{"formula": "Fe12Al3Ga", "sg": "Imm2, No. 44", "xc": "PET-OMat-S (machine-learned potential)", "cell volume [Å³]": 388.3, "number of formula units Z": 2}